Compound & Symmetry & Theory & Result \\
\hline
CaPd$_{2}$Au intermetallic & R$\bar{3}$m, rhombohedral & r2SCAN meta-GGA & EFG V$_{zz}$ (Pd) -8.73 ×10²¹ V/m²; quadrupole asymmetry parameter for palladium 0.77; magnitude of the Pd quadrupole coupling constant 139 MHz; highest pure quadrupole resonance frequency of palladium 38.3 MHz \\
WB/N-terminated diamond (100) Schottky junction & - & r2SCAN meta-GGA & energy per unit interface area 4.43 J/m2 \\
AlAs (100) deposited on CuBr (100), fit 2 & - & r2SCAN+rVV10 & distance between the closest film and substrate atoms 2.28 angstrom \\
Al8SiO14 & Cm & r2SCAN meta-GGA & shear modulus 104 GPa; Young's modulus E 262 GPa \\